Sr$_{13}$Mn$_8$O$_{30}$ [No. 2] / r²SCAN+U shifted to the HSE06 gap / refractive index at 589 nm for light polarized at 21° to b: 1.78 / refractive index at 589 nm in a direction 34° from the a axis: 2.04 / n at 589 nm along the indicatrix axis 26° from the crystallographic c axis: 2.15